Computed values

HgC₁₂N₆H₈Cl₂ (P1̄) by r2SCAN+rVV10 -> number of electrons in occupied 1s states per H atom 0.7, occupied H 1s band centre relative to the VBM -6.06 eV, number of electrons in occupied 3p states per Cl atom 5.6, occupied Cl 3p band centre relative to the VBM -1.62 eV